| formula | space group | case | functional | remark | result |
|---|---|---|---|---|---|
| Ag2CdGeTe4 | I-4, No. 82 | CB electrons | r2SCAN + SOC | The undoped crystal's own electrons and holes change the coefficient by 10 μV/K or more up to 10¹⁸ per cm³ at 600 K and up to 10¹⁹ at 900 K, and the second set's often at heavier doping and lower temperature too. Those values hang on the gap, and on giving electrons and holes the same relaxation time. r2SCAN usually makes a gap too narrow. HSE06 gives these bands a gap of 0.61 eV | (S²σ/τ)_max at room temperature subject to abs(S) ≥ 100 μV/K 3.9 ×10¹⁰ W/(m K² s) |
| Na2CrO4 (sodium chromate(VI)) | Cmcm, No. 63 | CB electrons | HSE06 + SOC | - | max. power factor/τ (T = 300 K) 13 ×10¹⁰ W/(m K² s); max. power factor/τ (T = 600 K) 21 ×10¹⁰ W/(m K² s); max. power factor/τ (T = 900 K) 21 ×10¹⁰ W/(m K² s) |